DFT results

Q: What does r²SCAN+rVV10 with HSE06 band edges give for R-3m RbDyS2(0001) on I4/m Ga2Te5(100) (remark: 4f levels left out)?
A: The valence band step from the substrate to the film is 0.95 eV and the conduction band step from the substrate to the film is 2.60 eV.

Q: What does r²SCAN+rVV10 with HSE06 band edges give for the SrO(100)/Gd2O3(110) interface, lattice match 2 (remark: 4f levels left out)?
A: The valence band step from the substrate to the film is 0.261 eV and the conduction band step from the substrate to the film is -0.356 eV.

Q: What does r²SCAN+rVV10 with HSE06 band edges give for P42/nmc HfO2(001) on Fm-3m CaO(100)?
A: The valence band step from the substrate to the film is -2.00 eV and the conduction band step from the substrate to the film is -1.01 eV.

Task: estimate the r²SCAN+rVV10 with HSE06 band edges result for the monoclinic Ga2O3(100)/Mg2SiO4(100) interface.
Answer: valence band step from the substrate to the film -0.121 eV and conduction band step from the substrate to the film -2.73 eV